Simulation summary

According to DFT (PBEsol), Ge5C3 (I-42m, tetragonal) has a conventional cell volume of 226.6 Å³ and a number of formula units Z of 2. According to DFT (PBE), Li2NiMn3O8 (R-3m, rhombohedral) has a conventional cell volume (hexagonal axes, Z = 3) of 415.8 Å³ and a volume per atom of 9.900 Å³. According to DFT (r2SCAN), Ti4ZnN2 (P63/mmc) has a conventional cell volume of 178.4 Å³ and a number of atoms in the cell of 14. At the DFT (PBEsol) level, Si2CGe (Pmn21, orthorhombic) shows a conventional cell volume (Z = 2) of 117.6 Å³. According to MACE-MPA-0 (machine-learned potential), HfNb2C2 (Immm, orthorhombic) has a conventional cell volume of 139.6 Å³, a number of formula units Z of 2 and a volume per atom of 13.96 Å³. According to DFT (r2SCAN), Ca3Sn2PbTe6 (C2/m, monoclinic) has a conventional cell volume (Z = 2) of 791.3 Å³. At the DFT (PBEsol) level, MgZnNa2F6 (Fm-3m, cubic) shows a conventional cell volume of 493.0 Å³, a number of formula units Z of 4 and a volume per atom of 12.32 Å³. At the PET-OMAD-S (machine-learned potential) level, MoRu (P-6m2, hexagonal) shows a conventional cell volume of 28.57 Å³ and a number of atoms in the cell of 2.